Q: What does r2SCAN+rVV10 give for Sr3Hg2Sb4 (C2/m)?
A: The states at Fermi level with spin-orbit coupling is 0.14 per eV per atom.